Q: What does r2SCAN give for Sc3IrPd2Sn3 in P-62m?
A: The interband contribution to ε2 at 0.5 eV is 3.4, the interband contribution to ε2 at 0.75 eV is 3.6, the interband contribution to ε2 at 1 eV is 11, the interband contribution to ε2 at 1.25 eV is 21, the interband contribution to ε2 at 1.5 eV is 19 and the interband contribution to ε2 at 2 eV is 28.

Task: estimate the r2SCAN result for Zr8NbBi2 in C2/m.
Answer: interband contribution to ε2 at 0.5 eV 78, interband contribution to ε2 at 0.75 eV 59, interband contribution to ε2 at 1 eV 46, interband contribution to ε2 at 1.25 eV 39, interband contribution to ε2 at 1.5 eV 31 and interband contribution to ε2 at 2 eV 24

Q: What does r2SCAN give for DyAl3 in P6_3/mmc?
A: The interband contribution to ε2 at 0.5 eV is 50, the interband contribution to ε2 at 0.75 eV is 45, the interband contribution to ε2 at 1 eV is 41, the interband contribution to ε2 at 1.25 eV is 35, the interband contribution to ε2 at 1.5 eV is 31 and the interband contribution to ε2 at 2 eV is 30.

Q: What does r2SCAN give for SrNi2Sn2 in Fddd?
A: The interband contribution to ε2 at 0.5 eV is 73, the interband contribution to ε2 at 0.75 eV is 38, the interband contribution to ε2 at 1 eV is 31, the interband contribution to ε2 at 1.25 eV is 23, the interband contribution to ε2 at 1.5 eV is 17 and the interband contribution to ε2 at 2 eV is 9.4.

Q: What does r2SCAN give for LaCo2B2 in I4/mmm?
A: The interband contribution to ε2 at 0.5 eV is 19, the interband contribution to ε2 at 0.75 eV is 21, the interband contribution to ε2 at 1 eV is 26, the interband contribution to ε2 at 1.25 eV is 23, the interband contribution to ε2 at 1.5 eV is 19 and the interband contribution to ε2 at 2 eV is 18.

Task: estimate the r2SCAN result for Zr4Ni2S in C2/m.
Answer: interband contribution to ε2 at 3 eV 14 and interband contribution to ε2 at 5 eV 8.8

Q: What does r2SCAN give for La2HfZrP4 in P2/m?
A: The interband contribution to ε2 at 0.5 eV is 14, the interband contribution to ε2 at 0.75 eV is 10, the interband contribution to ε2 at 1 eV is 6.3, the interband contribution to ε2 at 1.25 eV is 5.8, the interband contribution to ε2 at 1.5 eV is 5.1 and the interband contribution to ε2 at 2 eV is 6.9.

Task: estimate the r2SCAN result for Ba2PtCuZn6 in R-3m.
Answer: interband contribution to ε2 at 3 eV 10 and interband contribution to ε2 at 5 eV 4.3

Task: estimate the r2SCAN result for Mg2InN in R-3m.
Answer: interband contribution to ε2 at 3 eV 9.0 and interband contribution to ε2 at 5 eV 4.3

Q: What does r2SCAN give for La3Ag4Si2 in C2/m?
A: The interband contribution to ε2 at 0.5 eV is 30, the interband contribution to ε2 at 0.75 eV is 25, the interband contribution to ε2 at 1 eV is 30, the interband contribution to ε2 at 1.25 eV is 29, the interband contribution to ε2 at 1.5 eV is 25 and the interband contribution to ε2 at 2 eV is 15.

Task: estimate the r2SCAN result for Ni2Zn in P-3m1.
Answer: interband contribution to ε2 at 0.5 eV 79, interband contribution to ε2 at 0.75 eV 69, interband contribution to ε2 at 1 eV 46, interband contribution to ε2 at 1.25 eV 39, interband contribution to ε2 at 1.5 eV 28 and interband contribution to ε2 at 2 eV 19

Q: What does r2SCAN+rVV10 give for In3Ga2Bi2 in C2/m?
A: The interband contribution to ε2 at 0.5 eV is 90, the interband contribution to ε2 at 0.75 eV is 72, the interband contribution to ε2 at 1 eV is 69, the interband contribution to ε2 at 1.25 eV is 55, the interband contribution to ε2 at 1.5 eV is 49 and the interband contribution to ε2 at 2 eV is 30.

Q: What does r2SCAN give for La2Cu4AlGe3 in P-4m2?
A: The interband contribution to ε2 at 3 eV is 13 and the interband contribution to ε2 at 5 eV is 8.7.

Q: What does r2SCAN give for Ca3MgAl in Cmcm?
A: The interband contribution to ε2 at 0.5 eV is 69, the interband contribution to ε2 at 0.75 eV is 44, the interband contribution to ε2 at 1 eV is 25, the interband contribution to ε2 at 1.25 eV is 24, the interband contribution to ε2 at 1.5 eV is 15 and the interband contribution to ε2 at 2 eV is 9.0.

Task: estimate the r2SCAN result for Ca2Ni3B6 in Cmmm.
Answer: interband contribution to ε2 at 3 eV 11 and interband contribution to ε2 at 5 eV 4.4

Task: estimate the r2SCAN+rVV10 result for SrBi2 in P2_1/m.
Answer: interband contribution to ε2 at 0.5 eV 35, interband contribution to ε2 at 0.75 eV 30, interband contribution to ε2 at 1 eV 27, interband contribution to ε2 at 1.25 eV 30, interband contribution to ε2 at 1.5 eV 29 and interband contribution to ε2 at 2 eV 21